formula & space group & theory & remark & energy per atom referenced to the Cmmm atomic arrangement [meV per atom] \\
\hline
MnSn$_2$TaO$_8$ & Imm2 & AM05 & doubtful: it includes the strain energy of another functional's geometry & -10.68 \\